KNbTeO6 [P4_1] | r2SCAN | unit cell volume (Z = 4): 544.7 Å³
purple plague (AuAl2) [Fm-3m] | EAM (force field) | unit cell volume (12 atoms): 238.5 Å³ | volume per atom: 19.87 Å³
Si5GeP8 [Cc] | LDA | volume of the conventional unit cell: 1103 Å³ | number of formula units Z: 4
Cs2LuScS4 [R-3m] | SevenNet-0 (machine-learned potential) | cell volume V (hexagonal axes, Z = 3): 658.1 Å³ | volume per atom: 27.42 Å³
Pt3Cu2ZnH2 [P4/mmm] | r2SCAN | cell volume (Z = 1): 88.00 Å³ | volume per atom: 11.00 Å³
CoNi2Si6 [P-3m1] | PBE | conventional cell volume: 118.0 Å³ | number of atoms in the cell: 9
half-Heusler HfPtGe | PBE | conventional cell volume (Z = 4): 236.2 Å³ | volume per atom: 19.68 Å³
Li2ScTa [Pmm2] | vdW-DF2 | unit cell volume: 78.83 Å³ | number of formula units Z: 1 | volume per atom: 19.71 Å³
InSnO2F [P4mm] | r2SCAN+rVV10 | unit-cell volume (Z = 1): 75.95 Å³
TaNbAg2 [P4/mmm] | PET-OMAD-S (machine-learned potential) | volume of the conventional unit cell: 67.32 Å³ | number of formula units Z: 1
In5N4Sb [I-4] | GFN1-xTB (tight binding) | cell volume V (Z = 2): 377.6 Å³
Pt2Pd2Mg [Immm] | PBEsol | unit cell volume (10 atoms): 149.5 Å³
Cu2Al2SeS3 [C2] | HSE06 | volume of the conventional unit cell: 311.0 Å³ | number of atoms in the cell: 16
KNaTa2O6 [P4/mmm] | SevenNet-0 (machine-learned potential) | cell volume: 128.6 Å³ | number of atoms in the cell: 10
Ge3N2O3 [Cmcm] | r2SCAN | conventional cell volume (32 atoms): 340.5 Å³
Co3AlB [Pm-3m] | MS2 (remark: doubtful) | volume of the conventional unit cell (Z = 1): 52.85 Å³